Compound; Symmetry; System; Functional; Result; measured
CdI2-type VI2; P-3m1; -; r2SCAN+rVV10; energy per unit area required to peel a layer from the bulk 13.6 meV/Å²; -
ZrTiTe2; P-6m2; -; r2SCAN+rVV10; heat of formation -0.90 eV/atom; -
Tl3ClBr2; P-6m2; shear strain of +2.25% between the [0001] and [1-100] directions; PBEsol; "average nearest-neighbor distance 3.187 Å; minimum distance from Cl to its nearest neighbors 3.133 Å; maximum distance from Cl to its first-shell neighbors 3.208 Å"; -
Al2YSbSe6; Pm; -; DD-r2SCANH with spin-orbit coupling; DD-r²SCANH direct–fundamental gap difference E_g,dir − E_g 0.33 eV; -
Zr3LiN4; I4/mmm; -; r2SCAN; ρ(300 K) for 8 nm × 8 nm wire from r2SCAN 35.1 μΩ cm; -
cubic Hf3N4; I-43d; -; HSE06; heat of formation -1.65 eV/atom; -
Be9BO9N; P3m1; -; r2SCAN; "calculated density 3.08 g/cc; energy above the convex hull of competing phases 39 meV per atom; crystal binding energy relative to isolated atoms 6.32 eV/atom"; -
gallium nitride (GaN); -; -; PBEsol; static relative permittivity 10.4; static permittivity 9 (300 K)